DFT results

PBEsol run on PdPt₃Ge₄ (Pm, No. 6) finished: volume of the conventional unit cell (Z = 1) = 128.8 Å³, volume per atom = 16.10 Å³
r2SCAN run on In5PAs4 (Imm2) finished: unit cell volume (20 atoms) = 558.5 Å³
MACE-MPA-0 (a learned potential that was trained on PBE), at its own relaxed structure and not DFT's run on fluorite-type TbO₂ (remark: in space group I4/mmm) finished: unit cell volume = 166.1 Å³, number of atoms in the cell = 12
MACE-MPA-0 (machine-learned potential) run on BaAu₅ (P6/mmm, No. 191) finished: volume of the conventional unit cell = 137.8 Å³, number of formula units Z = 1
LDA run on fcc Au finished: unit cell volume (4 atoms) = 66.13 Å³
PBEsol run on HfZr3S8 (P1) finished: unit cell volume = 236.9 Å³, number of atoms in the cell = 12
PBE run on ZnHgSeTe (Pmm2, No. 25) finished: volume of the unit cell (4 atoms) = 119.9 Å³
PET-OMat-S (machine-learned potential) run on WAl (P4/mmm) finished: unit cell volume (Z = 1) = 31.08 Å³
r2SCAN run on PtPd₃Ni₄ (I4/mmm, No. 139) finished: volume of the conventional unit cell (16 atoms) = 207.3 Å³
PET-OMAD-S (machine-learned potential) run on WS₃ (P6/mmm, No. 191) finished: volume of the unit cell = 323.9 Å³, number of formula units Z = 3
HSE06+D3(BJ) run on InSbSe₂Te (Cm, No. 8) finished: cell volume V = 264.8 Å³, number of formula units Z = 2
r²SCAN+rVV10 run on IrSbPS₄Br₃ (P1̄, No. 2) finished: cell volume (20 atoms) = 550.8 Å³
MACE-MPA-0 (machine-learned potential) run on pyrochlore In₂Ge₂O₇ finished: cell volume V = 961.4 Å³, number of atoms in the cell = 88
PBEsol run on TiCoPtAl (F4̄3m, No. 216) finished: volume of the conventional unit cell (Z = 4) = 217.8 Å³
r2SCAN run on ZrAuCu (I4mm, No. 107) finished: volume of the conventional unit cell (6 atoms) = 102.5 Å³
r2SCAN run on Sr₃Li₂Fe₂O₅Se₂ (I4/mmm, No. 139) finished: unit cell volume (28 atoms) = 432.9 Å³
RPBE run on wurtzite ZnO finished: volume of the unit cell = 51.46 Å³, number of atoms in the cell = 4
r2SCAN run on Ca₂Mg₃Au₂Ga (Cm, No. 8) finished: unit cell volume = 362.9 Å³, number of atoms in the cell = 16
r2SCAN run on LiTe (P6₃/mmc, No. 194) finished: volume of the unit cell = 103.6 Å³, number of atoms in the cell = 4
rigid-ion Morse (force field) run on SrBaZr₂O₆ (Fm3̄m, No. 225) finished: unit cell volume = 583.4 Å³, number of formula units Z = 4
r2SCAN run on ordered Si₀.₅Sn₀.₅ (I4̄m2, No. 119) finished: cell volume V (4 atoms) = 86.15 Å³, volume per atom = 21.54 Å³
SG4 run on PtAu (P6₃/mmc, No. 194) finished: unit cell volume (Z = 2) = 63.60 Å³, volume per atom = 15.90 Å³
PBE run on TiVSi2 (Pmmm) finished: unit cell volume = 55.04 Å³, number of formula units Z = 1
r2SCAN run on GaAlAs₂ (Pmm2, No. 25) finished: cell volume V = 273.8 Å³, number of formula units Z = 3, volume per atom = 22.82 Å³
SevenNet-0 (machine-learned potential) run on LaBiFe₂O₆ (R32, No. 155) finished: cell volume (hexagonal axes) = 373.4 Å³, number of atoms in the cell = 30
r²SCAN+U+rVV10 run on V2WO6 (P42/mnm) finished: conventional cell volume = 190.4 Å³, number of formula units Z = 2, volume per atom = 10.58 Å³
r²SCAN+D3 run on KCu₂VS₄ (Ama2, No. 40) finished: unit cell volume = 680.6 Å³, number of atoms in the cell = 32, volume per atom = 21.27 Å³
SevenNet-l3i5 (machine-learned potential) run on Mg3FeO4 (Pm-3m) finished: unit cell volume (8 atoms) = 78.66 Å³
r²SCAN+rVV10 run on Na₂InNbS₄ (I4̄2m, No. 121) finished: cell volume = 379.7 Å³, number of atoms in the cell = 16
PET-OMat-S (machine-learned potential) run on GaAl₂P₃ (P31m, No. 157) finished: cell volume = 250.7 Å³, number of formula units Z = 2, volume per atom = 20.89 Å³
r²SCAN+rVV10 run on Ni (Im3̄m, No. 229) finished: unit cell volume = 20.93 Å³, number of atoms in the cell = 2
rev-vdW-DF2 run on La2PoI2 (P-3m1) finished: unit cell volume (Z = 1) = 197.0 Å³